Calculated properties

Formula; Symmetry; Functional; Remark; Result
Sc3NiPt2; P4/mmm; r2SCAN; -; "average atomic basin volume of scandium from Bader analysis 10.3 Å^3; average atomic basin volume of nickel from Bader analysis 20.7 Å^3; average atomic basin volume of platinum from Bader analysis 25.2 Å^3"
gold(I) fluoride; Pnma; r2SCAN+rVV10; -; "EFG Vzz (F) -12.2 ×10²¹ V/m²; EFG asymmetry parameter η at the F site 0.45"
amorphous Ni63B37; -; r2SCAN; a learned potential made the glass; "harmonic specific heat at 100 K 0.223 J/(g K); harmonic specific heat at 150 K 0.331 J/(g K); harmonic specific heat at 200 K 0.405 J/(g K); harmonic specific heat at 250 K 0.456 J/(g K); harmonic specific heat at 300 K 0.492 J/(g K); harmonic specific heat at 400 K 0.535 J/(g K)"
Cl6ErK3; P21/c; r2SCAN+rVV10; -; "average Bader charge of K 0.87 e; average Bader charge of Er 2.12 e; average Bader charge of Cl -0.79 e"
CrPd6Ti; P4/mmm; r2SCAN; -; "Ti 3d projected DOS at the Fermi level (states/eV per Ti atom) 0.99; Cr 3d projected DOS at the Fermi level (states/eV per Cr atom) 1.40; Pd 4d projected DOS at the Fermi level (states/eV per Pd atom) 0.63"
Co2GeO5; Pnma; r2SCAN+U; -; "calculated density 5.00 g/cm³; energy relative to competing phases 130 meV per atom"
MgNiTi; P4/nmm; r2SCAN; -; "length of lattice vector a 3.006 Å; lattice constant c 10.37 Å; calculated density 4.637 g/cm³; mean distance to the closest neighbouring atom 2.588 Å; shortest interatomic distance 2.527 Å"
Fe2IrZr6; Immm; r2SCAN; -; density of states at the Fermi level 0.82 per eV per atom
Mg2Sr3Zn7; R-3m; r2SCAN; -; "free-carrier plasma energy without interband screening 4.64 eV; minimum unscreened plasma energy over polarizations 3.99 eV; energy of the lowest plasmon mode 10.86 eV; plasmonic quality factor −ε1/ε2 at 633 nm 1.3; opaque-surface solar absorptance α_sol 25 %; luminous transmittance T_lum for a 10 nm thin film 35 %"
TaFeRuIr; Pmmm; r2SCAN; -; "average Bader charge of Ta 1.49 e; average Bader charge of Fe 0.44 e; average Bader charge of Ru -0.65 e; average Bader charge of Ir -1.29 e"
Cr3FeIr12; P4/mmm; r2SCAN; -; "NN Ir–Ir separation 2.68 Å; Cr–Ir nearest-neighbor distance 2.69 Å; Fe–Ir nearest-neighbor distance 2.69 Å"
CoMnY; Imma; r2SCAN; -; "site-resolved magnetic moment (Y) -0.40 μB; site-resolved magnetic moment (Mn) 3.35 μB; site-resolved magnetic moment (Co) 1.58 μB"